Computed values

We ran r²SCAN+rVV10 on RbYS2 (P4/nmm) and found that its unit-cell volume (Z = 2) is 215.3 Å³ and its volume per atom is 26.91 Å³.
We ran DFT (PBEsol) on Sn2TaGeO8 (Pmm2) and found that its unit-cell volume (12 atoms) is 133.0 Å³.
We ran rVV10 on TaWNb2S8 (P3m1) and found that its unit-cell volume is 237.1 Å³ and its number of atoms in the cell is 12.
We ran DFT (PBE) on Ti2Mo3Co3 (Amm2) and found that its unit-cell volume is 223.0 Å³ and its number of formula units Z is 2.
When NbCr6Sn5Ge (P-6m2) is calculated with r2SCAN meta-GGA, the unit-cell volume (13 atoms) is 210.2 Å³.
When LiNbO3-type lithium tantalate is calculated with DFT (PBEsol), the unit-cell volume (hexagonal axes, Z = 6) is 314.9 Å³.
We ran r2SCAN meta-GGA on CaIrF6·2H2O (P21/c) and found that its unit-cell volume (56 atoms) is 599.2 Å³.
When PbLu2S4 (Fd-3m) is calculated with r²SCAN+rVV10, the unit-cell volume (56 atoms) is 1490 Å³.
We ran r2SCAN meta-GGA on NaNbN2 (R-3m) and found that its unit-cell volume (hexagonal axes) is 142.9 Å³ and its number of formula units Z is 3.
When Ba2LaFe3O9 (P-3m1) is calculated with r2SCAN meta-GGA, the unit-cell volume is 181.8 Å³ and the number of atoms in the cell is 15.
When HfZrFe2Al2 (P-62m) is calculated with PET-OMat-S (machine-learned potential), the unit-cell volume is 280.6 Å³ and the number of formula units Z is 3.
We ran r2SCAN meta-GGA on Sm2Ni2I (P63/mmc) and found that its unit-cell volume (10 atoms) is 242.2 Å³.